DFT results

With DFT (r2SCAN), we obtain for FrPtTl [C2/m] an interband ε2 (3 eV) of 9.7 and an interband ε2 (5 eV) of 3.1.

With DFT (r2SCAN), we obtain for Ba2Au5Ga [I4mm] an interband ε2 (0.5 eV) of 41, an interband ε2 (0.75 eV) of 36, an interband ε2 (1 eV) of 30, an interband ε2 (1.25 eV) of 18, an interband ε2 (1.5 eV) of 14 and an interband ε2 (2 eV) of 14.

With DFT (r2SCAN), we obtain for MgNiIrIn [F-43m] an interband ε2 (3 eV) of 8.5 and an interband ε2 (5 eV) of 6.8.

With DFT (r2SCAN), we obtain for LiLa2Pt4Ge3 [P-4m2] an interband ε2 (3 eV) of 8.8 and an interband ε2 (5 eV) of 8.2.

With DFT (r2SCAN), we obtain for NiCuIn3 [Imma] an interband ε2 (3 eV) of 17 and an interband ε2 (5 eV) of 6.2.

Calculations on Ti5VC4 [C2/m] with DFT (r2SCAN) yield an interband ε2 (3 eV) of 13 and an interband ε2 (5 eV) of 9.1.

With DFT (r2SCAN), we obtain for ZrFe4P12 [Im-3] an interband ε2 (3 eV) of 16 and an interband ε2 (5 eV) of 20.

With DFT (r2SCAN), we obtain for LaMg2Ag2In2 [R-3m] an interband ε2 (0.5 eV) of 53, an interband ε2 (0.75 eV) of 42, an interband ε2 (1 eV) of 24, an interband ε2 (1.25 eV) of 15, an interband ε2 (1.5 eV) of 14 and an interband ε2 (2 eV) of 17.

With DFT (r2SCAN), we obtain for SrCu2 [P6/mmm] an interband ε2 (0.5 eV) of 34, an interband ε2 (0.75 eV) of 28, an interband ε2 (1 eV) of 10, an interband ε2 (1.25 eV) of 15, an interband ε2 (1.5 eV) of 15 and an interband ε2 (2 eV) of 9.9.

With DFT (r2SCAN), we obtain for Ca4Cu3In [Pmm2] an interband ε2 (3 eV) of 4.5 and an interband ε2 (5 eV) of 3.1.

With DFT (r2SCAN), we obtain for Mg3Ag4Al2 [C2/m] an interband ε2 (0.5 eV) of 52, an interband ε2 (0.75 eV) of 37, an interband ε2 (1 eV) of 29, an interband ε2 (1.25 eV) of 28, an interband ε2 (1.5 eV) of 27 and an interband ε2 (2 eV) of 27.

Calculations on Na2Pt3Ga [R-3m] with DFT (r2SCAN) yield an interband ε2 (0.5 eV) of 30, an interband ε2 (0.75 eV) of 27, an interband ε2 (1 eV) of 21, an interband ε2 (1.25 eV) of 23, an interband ε2 (1.5 eV) of 27 and an interband ε2 (2 eV) of 15.